Simulation summary

Crystal & Symmetry & Theory & Remark & Result \\
\hline
K$_2$AgAuCl$_6$ & C2/m, No. 12 & r2SCAN+rVV10 & - & electron density of states mass 2.1 m_e; effective density of conduction states at 300 K 7.5e+19 per cm³; distance to the next conduction band 3.55 eV; hole mass 0.70 m_e; hole density of states mass 2.0 m_e; effective density of valence states at 300 K 6.9e+19 per cm³ \\
amorphous Ge$_{17}$Si$_{41}$Te$_{42}$ & - & r2SCAN+rVV10 & a learned potential made the glass; this method failed its lab check; its conductivities tend to be low & Allen-Feldman thermal conductivity (100 K) 0.140 W/(m K); Allen-Feldman thermal conductivity (150 K) 0.151 W/(m K); Allen-Feldman thermal conductivity (200 K) 0.157 W/(m K); Allen-Feldman thermal conductivity (250 K) 0.160 W/(m K); Allen-Feldman thermal conductivity (400 K) 0.164 W/(m K); Allen-Feldman thermal conductivity (500 K) 0.164 W/(m K) \\
Rb$_2$Au$_2$ZrSe$_4$ & C222, No. 21 & r2SCAN+rVV10 & - & field gradient Vzz (Rb) -1.48 ×10²¹ V/m²; field gradient's asymmetry (Rb) 0.42; quadrupole coupling size (Rb) 4.76 MHz; highest NQR line (Rb) 2.45 MHz; field gradient Vzz (Zr) 1.38 ×10²¹ V/m²; field gradient's asymmetry (Zr) 0.02 \\
MnNi2Co & I4/mmm & PBEsol+DMFT & - & largest lasting moment of a d shell in the paramagnet 2.947 μB; largest instantaneous moment of a d shell 3.274 μB \\
CoTiF$_6$ & R-3, No. 148 & r2SCAN+U & without LO-TO splitting & highest zone-center phonon 646 cm⁻¹ \\
iron oxychloride & Pmmn, No. 59 & r2SCAN+rVV10 & - & cohesive energy 4.50 eV per atom \\
CrCo$_2$Pd$_6$ & Fmmm, No. 69 & DFT-r2SCAN & - & field gradient Vzz (Cr) 0.48 ×10²¹ V/m²; field gradient's asymmetry (Cr) 0.02; quadrupole coupling size (Cr) 1.73 MHz; highest NQR line (Cr) 0.867 MHz; field gradient Vzz (Co) -3.72 ×10²¹ V/m²; field gradient's asymmetry (Co) 0.41 \\
hexagonal La(0001) on a trigonal CaMg$_2$Bi$_2$(0001) substrate & - & r2SCAN+rVV10 with HSE06 band edges & this method failed a lab check: a barrier's change between two metals on one substrate & electron barrier 0.406 eV \\